| Compound | Space group | Theory | Remark | Result |
|---|---|---|---|---|
| BaSnZn | No. 194 | DFT (r2SCAN) | - | magnitude of the Zn quadrupole coupling constant 28.7 MHz; highest pure quadrupole resonance frequency of zinc 8.62 MHz; V_zz(Sn) -7.46 ×10²¹ V/m²; η_Q(Sn) 0.00 |
| CuMn₂Zr₃ | No. 123 | DFT (r2SCAN) | - | resistivity × MFP, worst axis 21.5 ×10⁻¹⁶ Ω m²; spin polarization of the current 15 % |
| In₂Te₆Zn₃ | No. 146 | r2SCAN+SOC | The undoped crystal's own electrons and holes change the coefficient by 10 μV/K or more up to 10¹⁸ per cm³ at 900 K, and the second set's often at heavier doping and lower temperature too. Those values hang on the gap, and on giving electrons and holes the same relaxation time. r2SCAN usually makes a gap too narrow. HSE06 gives these bands a gap of 1.25 eV | intrinsic electrical conductivity in the a direction divided by the relaxation time at 600 K 0.00031 ×10¹⁸ per Ω m s; intrinsic electrical conductivity in the a direction divided by the relaxation time at 900 K 0.013 ×10¹⁸ per Ω m s; σ_cc/τ at zero doping and T = 600 K 0.00020 ×10¹⁸ per Ω m s; σ_cc/τ at zero doping and T = 900 K 0.0080 ×10¹⁸ per Ω m s |
| ErH₃O₃ | No. 176 | DFT (r2SCAN) | - | Pugh's ductility index (B/G) 2.30; v_l 4.74 km s⁻¹; transverse sound velocity 2.48 km s⁻¹; v_m 2.78 km s⁻¹; θ_D 409 K; minimum lattice contribution to the thermal conductivity 1.3 W/(m K) |